First-principles data

1. CaLa$_2$Pt$_2$ (P4/mbm): r2SCAN unit cell volume 265.5 Å³, number of formula units Z 2, volume per atom 26.55 Å³
2. Cu$_4$PtAl$_5$ (P4/mmm): PBEsol unit cell volume 133.1 Å³, number of formula units Z 1
3. Pt$_3$PdSi$_4$ (Pm): PBEsol unit cell volume (Z = 1) 118.5 Å³, volume per atom 14.81 Å³
4. GeSnO$_4$ (P2$_1$): PBE unit cell volume 203.8 Å³, number of formula units Z 2
5. Zr$_2$Se$_3$Te (P-6m2): LDA unit cell volume 294.2 Å³, number of formula units Z 2, volume per atom 24.51 Å³
6. Bi$_3$SbTe$_6$ (Pm): PET-MAD-S 1.6+D3(BJ) (machine-learned potential) unit cell volume (10 atoms) 345.1 Å³, volume per atom 34.51 Å³
7. Li$_8$MnZnSi$_3$ (R3c): PBE unit cell volume (hexagonal axes) 1136 Å³, number of formula units Z 6
8. CaZn7Sn8As16 (I-4): r2SCAN unit cell volume 1668 Å³, number of formula units Z 2, volume per atom 26.07 Å³
9. half-Heusler TiRhSn: r2SCAN unit cell volume 232.2 Å³, number of formula units Z 4
10. Rh$_3$SnB (P4/mbm): r2SCAN unit cell volume 139.1 Å³, number of formula units Z 2, volume per atom 13.91 Å³
11. ZrNbMoS5 (Cmcm): r2SCAN+rVV10 unit cell volume 1194 Å³, number of atoms in the cell 64
12. ScAl3Ga4S12 (R3): PBE unit cell volume (hexagonal axes, Z = 3) 1118 Å³, volume per atom 18.63 Å³
13. MgHfRe$_2$Fe$_2$ (Pm): MACE-MPA-0 (machine-learned potential) unit cell volume (Z = 2) 185.9 Å³
14. antimony selenide iodide (SbSeI) (P3m1): r2SCAN+rVV10 unit cell volume (3 atoms) 98.37 Å³
15. HfPdAu$_2$ (Pmmn): PBEsol unit cell volume 134.7 Å³, number of formula units Z 2
16. CoV$_2$O$_5$ (C2/c): r2SCAN+U unit cell volume 386.2 Å³, number of formula units Z 4
17. NbMo (Cmmm): PBEsol unit cell volume 65.54 Å³, number of formula units Z 2
18. antifluorite Rb2O (Fm-3m): r2SCAN unit cell volume (12 atoms) 307.2 Å³
19. chalcopyrite BeGeAs$_2$: r2SCAN unit cell volume (Z = 4) 317.3 Å³
20. YAlF6 (Fm-3m): mBEEF unit cell volume 502.3 Å³, number of atoms in the cell 32
21. SbIn$_3$O$_6$ (P2$_1$/m): SevenNet-l3i5+D3(BJ) (machine-learned potential) unit cell volume 261.6 Å³, number of formula units Z 2, volume per atom 13.08 Å³
22. Pr$_2$BeSi$_2$B$_3$ (Cmmm): PBE unit cell volume (Z = 4) 495.7 Å³
23. Rb2IrCl6 (Fm-3m): r2SCAN+rVV10 unit cell volume 931.7 Å³, number of formula units Z 4
24. Na$_3$AgS$_2$ (Ibam): r2SCANh unit cell volume (24 atoms) 553.0 Å³, volume per atom 23.04 Å³